DFT-r2SCAN gives NiPd6Zn (P4/mmm, no. 123) a volume of 14.3 A^3/atom. r2SCAN+rVV10 gives C10H8N4O2 (P21/c) an E_form of -0.01 eV per atom. PBEsol+DMFT predicts that In2PbFeCl6 (R-3, no. 148) (uniaxial [11-20] strain of -1.6%) has a calculated Eg of 2.25 eV. r2SCAN+rVV10 predicts that RbCaGeBr5 (C2/c, no. 15) has an average QTAIM atomic volume of Rb of 28.3 Å^3, an average QTAIM atomic volume of Ca of 14.0 Å^3, an average QTAIM atomic volume of Ge of 20.3 Å^3 and an average QTAIM atomic volume of Br of 40.8 Å^3.